Computed values

Pd5NiC2 (space group #5); r2SCAN-L (remark: doubtful: it includes the strain energy of another functional's geometry); energy of formation: 0.2 eV per atom
V2FeAg2KO8 (space group #147); r2SCAN+U; electrons per atom (filled shells, K 3p): 6.0; band centre from the valence band top (filled shells, K 3p): -11.91 eV; electrons per atom (filled shells, Ag 4d): 9.8; band centre from the valence band top (filled shells, Ag 4d): -1.43 eV; electrons per atom (filled shells, Fe 3d): 5.6; band centre from the valence band top (filled shells, Fe 3d): -6.18 eV
Tb2O5C (space group #63); DFT (r2SCAN); nearest neighbours (C–O): 1.27 Å; nearest neighbours (Tb–O): 2.29 Å
C16H14N2OS (space group #4); r2SCAN+rVV10; energy above hull: 255 meV/atom; cohesive energy: 5.04 eV/atom; density: 1.41 g/cm³
Ag2MgSiTe4 (space group I-42m), Ag on Mg's site; r2SCAN+rVV10 with HSE06 band edges; transition level above valence band (0/-1): 0.14 eV; transition level below conduction band (0/-1): 1.28 eV
Zn16Y2Si (space group #160); DFT (r2SCAN); permittivity at 633 nm (ε1): 4.6; permittivity at 633 nm (ε2): 35
GaRb2H5 (space group #107); DFT (r2SCAN); lowest optical phonon at the zone centre (negative if imaginary): -310.7 cm⁻¹; mean electronic relative permittivity: 2.817; long-wavelength refractive index (mean over directions): 1.678
BiY6As4 (space group #63); r2SCAN+rVV10; band centre from the Fermi level (filled shells, As 4s): -11.07 eV; electrons per atom (filled shells, As 4p): 3.9; band centre from the Fermi level (filled shells, As 4p): -3.03 eV